{"formula": "In₂STe₂", "sg": "R-3m", "xc": "r2SCAN", "computed E_g [eV]": 0.0}
{"formula": "CsZn₂PuBr₈", "sg": "R-3", "xc": "r2SCAN+U", "magnitude of the Zn quadrupole coupling constant [MHz]": 12.6, "maximum zinc nuclear quadrupole resonance (NQR) frequency [MHz]": 3.77}
{"formula": "fluorite-type platinum dialuminide", "case": "at 600 K", "xc": "r2SCAN", "median mean free path of heat carriers [nm]": 23, "median heat-carrier speed [km/s]": 2.0, "τ_median of heat-conducting phonons [ps]": 11}
{"formula": "MgSiO3", "sg": "Pbcn", "xc": "r2SCAN", "m_e* along c [mₑ]": 0.44, "electron effective mass along b [mₑ]": 0.45, "m_e*[100] [mₑ]": 0.46}